Simulation summary

r2SCAN meta-GGA gives tetragonal TaHfBa2KO7 (P4/nmm) a total spin moment of 0.00 μB per formula unit.